DFT results

DFT (PBEsol) gives Ru2NiAl3 in No. 123 an atomic volume of 12.8 Å3/atom. PET-MAD-S 1.6 (machine-learned potential) predicts that FrCsPb2F6 in No. 225 (-2.4% isotropic strain within the (111) plane) has an atomic volume of 22.3 Å3/atom.